First-principles data

With DFT-r2SCAN, we obtain for tetragonal Sc2Ir5BeB2 in P4/mbm, tetragonal a net magnetic moment of 0.00 μB per formula unit.

Calculations on CoNi3B2 in Fmm2 with DFT-PBE (remark: other calculations of this phase find no net moment) yield a net magnetic moment of 0.88 μB per formula unit.

With r2SCANh, we obtain for cubic EuOs4Sb12 in Im-3, cubic (remark: in its own antiferromagnetic order) a net magnetic moment of 0.00 μB per formula unit.

With DFT-r2SCAN, we obtain for orthorhombic Er3Rh2Ge3 in Cmcm, orthorhombic (remark: 4f moments left out) a net magnetic moment of 0.00 μB per formula unit.

Calculations on Li3CdTl2 in P4/mmm with DFT-r2SCAN yield a net magnetic moment of 0.00 μB per formula unit.

With DFT-r2SCAN, we obtain for orthorhombic NaLaGe in Pnma, orthorhombic a net magnetic moment of 0.00 μB per formula unit.

Calculations on NaTl-type NaIn with DFT-r2SCAN yield a net magnetic moment of 0.00 μB per formula unit.

Calculations on trigonal La2Pd2BiSb in P3m1, trigonal with DFT-r2SCAN yield a net magnetic moment of 0.00 μB per formula unit.